Task: estimate the r²SCAN result for Ni2IrZnB (P4/mmm).
Answer: enthalpy of formation -0.2 eV per atom

Task: estimate the r²SCAN result for ScFeIr (Imma).
Answer: ε_2^inter(0.5 eV) 49, ε_2^inter(0.75 eV) 50, ε_2^inter(1 eV) 40, ε_2^inter(1.25 eV) 28, ε_2^inter(1.5 eV) 29 and ε_2^inter(2 eV) 25

Task: estimate the r2SCAN+U+rVV10 result for Rb₂WI₆ (I4/m).
Answer: total magnetic moment per atom 0.0 μB per atom

Q: What does r²SCAN give for Y₅Rh₂Au₂ (Cmce)?
A: The color coordinate L* is 78, the CIELAB red-green coordinate a* is 2, the CIELAB b* is 3 and the C* is 4.

Q: What does r²SCAN give for Nb₇Al (Pm3̄) (no spin)?
A: The enthalpy of formation is -0.1 eV per atom.

Q: What does HSE06 give for RbGaZrCl₆ (P3̄1c)?
A: The theoretical band gap E_g is 3.6 eV.

Task: estimate the r²SCAN result for LiLa(CN2)2 (P21/m).
Answer: bulk modulus 82 GPa

Task: estimate the r²SCAN result for Nb₃C₂ (P3̄m1).
Answer: Nb-4d N(E_F) per eV per Nb atom 0.50 and C-2p N(E_F) per eV per C atom 0.080

Q: What does r2SCAN+rVV10 give for Cs3KIn2Br6 (C2/m)?
A: The m_e*[010] is 0.41 m_0, the conduction-band effective mass at 2° from the c axis is 0.94 m_0 and the electron effective mass m* along a direction tilted 2° from the reciprocal axis a* is 30 m_0.

Q: What does HISS give for B-type Sc₂O₃ (C2/m) (-0.75% uniaxial strain along [001])?
A: The theoretical band gap E_g is 6.1 eV.
In experiments on unstrained Sc2O3 (bixbyite, Ia-3), the band gap is 6.3 eV.

Q: What does r²SCAN give for VMoCoAgZnSi (P1) (remark: the magnetic order is undecided)?
A: The total magnetic moment per atom is 0.0 μB per atom.

Task: estimate the r²SCAN result for YAg₆Ga₂ (P4/mmm).
Answer: occupation n_4d per Y atom 2.0, centre of gravity of the occupied Y 4d states with respect to the Fermi energy -2.12 eV, occupation n_4d per Ag atom 9.8, centre of gravity of the occupied Ag 4d states with respect to the Fermi energy -4.95 eV, occupation n_4s per Ga atom 1.2 and centre of gravity of the occupied Ga 4s states with respect to the Fermi energy -7.10 eV

Task: estimate the r2SCAN+rVV10 result for MgFe₂O₃ (C2/m) (at 4.5 GPa) (remark: not the ground state).
Answer: theoretical band gap E_g 0.4 eV

Q: What does r²SCAN give for Zr₃PtB₃ (P1)?
A: The enthalpy of formation is -1.0 eV per atom.

Task: estimate the SCAN0 result for AuGaSe₂ (P4₂/m) (+2% biaxial strain in the (110) plane).
Answer: theoretical minimum vertical band gap 4.649 eV

Q: What does r2SCAN+rVV10 with HSE06 band edges give for interstitial Cl in Tb2SiCl2 (P-3m1) (in the growth that favours it most)?
A: The defect formation energy of the 0 charge state for E_F at the valence band edge is 2.19 eV and the defect formation energy of the -1 charge state for E_F at the valence band edge is 2.22 eV.

Q: What does BEEF-vdW give for chalcopyrite ZnSiN₂?
A: The enthalpy of formation is -0.8 eV per atom.

Q: What does r²SCAN give for the (130) surface of Y2Zn5Si (Cmcm)?
A: The work function φ is 3.7 eV.

Q: What does EAM (force field) give for the MoPd₂ (100) surface (Cmcm) (16.4 Å film)?
A: The surface energy is 1.5 J/m2.

Q: What does r2SCAN+rVV10 give for Tl₄AtCl₃ (Cmmm)?
A: The occupied Cl 3p band centre relative to the VBM is -2.53 eV.

Q: What does r2SCAN with HSE06 band edges give for aluminum antimonide (110) contacted by pentatantalum trisilicide (remark: this method failed its lab check)?
A: The n-type Schottky barrier height is 0.96 eV and the p-type Schottky barrier height is 0.61 eV.

Q: What does r²SCAN give for LaAu₄Al₈Si (P4mm)?
A: The C_abs/V of a small sphere in water (400–700 nm) is 15 μm²/μm³ and the C_abs/V of a small sphere in water (700–1350 nm) is 6.9 μm²/μm³.

Task: estimate the r²SCAN result for Ca₂MgPt₄Al₃ (P4̄m2).
Answer: modulus of elasticity in shear 29.9 GPa, elastic modulus 82.1 GPa, lateral contraction ratio ν 0.37, crystal density 8.51 g/cm^3, bulk modulus −V(∂P/∂V) 106 GPa and universal elastic anisotropy index 0.54

Q: What does r²SCAN give for CdMg₄SSe₄ (I4̄m2)?
A: The minimum optical phonon frequency ω_min at the Γ point (imaginary modes negative) is 43.71 cm^-1, the mean electronic dielectric constant ε_∞ is 4.513, the mean long-wavelength refractive index is 2.124 and the birefringence n_∥ − n_⊥ relative to the optic axis is -0.012.

Task: estimate the r2SCAN+rVV10 shifted to the HSE06 gap result for Ca2PbUS6 (R3).
Answer: theoretical offset of the absorption onset above the band gap 0.31 eV, absorption threshold for vertical transitions at α = 10 μm⁻¹ 2.19 eV, direct-transition absorption coefficient α(589 nm) 7.9 per μm and ideal PCE at 0.5 μm absorber thickness (direct transitions only) 21.9 %

Q: What does HSE06 give for Cs₂KGdF₆ (I4/m)?
A: The theoretical minimum direct band gap is 8.33 eV.

Task: estimate the HSE06 result for NaAsTe₂ (C2).
Answer: theoretical minimum direct band gap 1.27 eV, theoretical E_g (with SOC) 0.82 eV and theoretical E_g^dir (with SOC) 1.16 eV

Q: What does r²SCAN give for Th₂TcAl₃ (P6₃/mmc)?
A: The tensile strain at maximum stress is 18 % and the ideal tensile strength in the [001] direction is 15.22 GPa.

Task: estimate the HSE06 with spin–orbit coupling result for hole carriers in Ca₃SiO₅ (P6₃mc).
Answer: Seebeck coefficient at 600 K and a carrier concentration of 1e+18 cm⁻³ 730 μV/K, Seebeck coefficient at 600 K and a carrier concentration of 1e+19 cm⁻³ 532 μV/K, Seebeck coefficient at 600 K and a carrier concentration of 1e+20 cm⁻³ 332 μV/K and Seebeck coefficient at 600 K and a carrier concentration of 1e+21 cm⁻³ 121 μV/K

Q: What does HISS give for SrCuInS3 (P21/m)?
A: The theoretical minimum vertical band gap is 2.162 eV.

Q: What does r²SCAN give for Ba₃Sc(CO₃)F₇ (Cmcm)?
A: The convex hull distance ΔE_hull is 0.0 meV/atom, the atomization energy per atom is 5.82 eV per atom and the crystal density is 4.68 g/cm^3.

Q: What does r2SCAN+rVV10 give for Cd₂SnSiAs₄ (I4̄) (at 600 K)?
A: The lattice thermal conductivity is 2.6 W/m·K, the lattice thermal conductivity κ_l in the absence of isotopic disorder is 2.6 W/m·K, the κ_lat (grain size 100 nm) is 1.5 W/m·K, the lattice thermal diffusivity α_L is 1.7 mm²/s, the constant-volume heat capacity is 1.58 MJ/(m³ K) and the mode-heat-capacity-weighted average anharmonic linewidth as a percentage of frequency is 3.0.